Calculated properties

r2SCAN+U run on AgNiF4 [Cmmm] finished: mean Bader effective charge QB of Ag = 1.26 e, mean Bader effective charge QB of Ni = 1.53 e, mean Bader effective charge QB of F = -0.70 e